DFT results

Task: estimate the PET-OMat-S (machine-learned potential) result for AuCdCuZn in F-43m.
Answer: minimum optical phonon frequency ω_min at the Γ point (imaginary modes negative) 93.91 cm-1

Task: estimate the r2SCAN result for Sc3As2Te in P63/mmc.
Answer: Te 5s electron count per atom (filled states) 1.7, occupied Te 5s band center relative to the Fermi level -12.31 eV, Te 5p electron count per atom (filled states) 4.7 and occupied Te 5p band center relative to the Fermi level -3.95 eV

Task: estimate the r2SCAN and r2SCAN+rVV10 result for In3AsSe3 in Cm.
Answer: total (electronic + ionic) dielectric constant 13.3

Task: estimate the r2SCAN+rVV10 result for La4IrSe2S in P2/m.
Answer: E_f -1.93 eV atom⁻¹

Q: What does LDA give for Sc4P3S in Pm-3m?
A: The DOS near E_F (about ±0.4 eV) is 0.224 states/eV per atom and the excess enthalpy over a mechanical mixture of Fm-3m ScS and Fm-3m ScP is -50.63 meV atom⁻¹.

Q: What does HSE06 give for Sc3Al in I4/mmm?
A: The E_f is -0.25 eV atom⁻¹.

Task: estimate the r2SCAN+rVV10 result for CsKFe2S4 in C2.
Answer: VB effective density of states at 300 K 4e+19 per cm³, valence-band separation E_v1 − E_v2 within the VBM spin channel 0.13 eV and E_VBM − E_VBM(opposite spin) 0.06 eV

Q: What does r2SCAN give for Zr2GeO2 in Pmma?
A: The ρ_calc is 5.83 g cm⁻³, the E_compound − E_competing phases is 59 meV atom⁻¹, the E_coh is 6.72 eV atom⁻¹ and the electronic density of states at the Fermi level N(E_F) is 0.19 per eV per atom.

Q: What does r2SCAN+rVV10 give for Rb2MgU2S6 in C2/m?
A: The theoretical energy gap E_g in the insulating spin channel is 3.25 eV.

Q: What does PBEsol give for a neutral Ta vacancy (next to 1 Nb and 7 W) in Ta3NbW8 in P3m1 (36-atom cell)?
A: The DOS near E_F (about ±0.4 eV) is 0.537 states/eV per atom.

Task: estimate the r2SCAN result for Sc3Rh2Si4 in C2/m.
Answer: D(E_F) 0.52 per eV per atom

Task: estimate the BEEF-vdW result for SrCaAgMg in Pm.
Answer: DOS near E_F (about ±0.4 eV) 0.766 states/eV per atom

Task: estimate the BLYP result for Ta2PtPd in Cmmm.
Answer: minimum optical phonon frequency ω_min at the Γ point (imaginary modes negative) 48.75 cm-1

Task: estimate the r2SCAN+U result for the (001) surface of K2Fe(SO4)2·6H2O in P21/c (ending in H (out of OH2) over H, OH (out of OH2), 2 O, H, K, SO2H, O, H, FeO2, H, O, SO2H, K, H, 2 O, OH2, H, H, OH2 and 2 O).
Answer: magnetic moment within the atomic spheres of the uppermost Fe atoms 3.49 Bohr magnetons

Task: estimate the r2SCAN result for Pd7Au5 in C2/m.
Answer: CIELAB lightness L* 82, CIELAB a* 0.00, b* coordinate in CIELAB colour space 4 and colour coordinate C* (CIELAB) 4

Q: What does r2SCAN+rVV10 with HSE06 band edges give for hydrogen in an interstitial position (H_i) in BaCaMgSbP in Cmc2_1 (in the growth that favours it most)?
A: The defect formation enthalpy with the Fermi energy at midgap is 0.95 eV.

Q: What does vdW-DF-C09 give for Cd5Hg2S6Se in Imm2?
A: The hole effective mass (harmonic mean over directions) is 0.194 m0.

Task: estimate the r2SCAN result for Ni6Ge2B in P-62m.
Answer: B_0 209 GPa

Task: estimate the r2SCAN+rVV10 result for a film of CoAl(110) [Pm-3m] on Sc2O3(110) [Ia-3] (remark: this method failed a lab check: work of separation).
Answer: work of separation 1.25 J m⁻²

Q: What does r2SCAN give for melt-quenched amorphous Ge0.21Te0.52Se0.27 (remark: a learned potential made the glass)?
A: The static relative permittivity is 21.694.

Q: What does r2SCAN give for InHf4N3 in P6_3/mmc?
A: The V_zz at the In nucleus is -21.3 ×10²¹ V/m², the indium electric field gradient (EFG) asymmetry parameter is 0.00, the magnitude of the In quadrupole coupling constant is 398 MHz and the position of the highest-frequency peak in the indium NQR spectrum is 66.3 MHz.

Q: What does r2SCAN give for VCr3 in Cmcm?
A: The ε_2^inter(3 eV) is 29 and the ε_2^inter(5 eV) is 11.

Task: estimate the r2SCAN+rVV10 result for Ru2Se3S in R-3.
Answer: V/N 16.9 A^3/atom

Task: estimate the r2SCAN result for K4CaZn3F12 in Im-3m.
Answer: V_zz at the K nucleus 1.06 ×10²¹ V/m², potassium electric field gradient (EFG) asymmetry parameter 0.00, magnitude of the K quadrupole coupling constant 1.54 MHz, position of the highest-frequency peak in the potassium NQR spectrum 0.772 MHz, V_zz at the Ca nucleus 0.00 ×10²¹ V/m² and V_zz at the Zn nucleus -3.27 ×10²¹ V/m²